First-principles data

cubic Bi₂O₇Ti₂ (Fd-3m, cubic) was studied in HSE, where its magnetic moment equals 0.00 μ_B/atom. Within LAK, CaFeS2O8 (C2/m) is found to have a magnetic moment of 0.33 μ_B/atom. Within GGA-PBEsol, hexagonal Cs₆S₄Si (P6₃mc, hexagonal) is found to have a magnetic moment of 0.00 μ_B/atom. Within r²SCAN0, tetragonal MnO₄Pb₂ (P-42₁c, tetragonal) (remark: in its own antiferromagnetic order) is found to have a magnetic moment of 0.00 μ_B/atom. Within r²SCAN, orthorhombic AlAs₃Ca₃ (Pnma, orthorhombic) is found to have a magnetic moment of 0.00 μ_B/atom. Within r²SCAN, tetragonal CuSiZr₂ (P4/mbm, tetragonal) is found to have a magnetic moment of 0.00 μ_B/atom. In2Si2O7 (Fd-3m) was studied in r²SCAN, where its magnetic moment equals 0.00 μ_B/atom. tetragonal Bi₂MnZr₄ (I4/mcm, tetragonal) was studied in r²SCAN, where its magnetic moment equals 0.00 μ_B/atom. Within r²SCAN, monoclinic Cl₂Co₃IN (Pm, monoclinic) is found to have a magnetic moment of 0.71 μ_B/atom. monoclinic B₂C₁₆Ca (C2/m, monoclinic) was studied in r²SCAN, where its magnetic moment equals 0.00 μ_B/atom. monoclinic CoFe₂Ir₆Zr₃ (C2/m, monoclinic) was studied in LDA (VWN), where its magnetic moment equals 0.30 μ_B/atom. Within r²SCAN+rVV10, tetragonal Ba₂CaMoO₆ (I4/m, tetragonal) is found to have a magnetic moment of 0.00 μ_B/atom.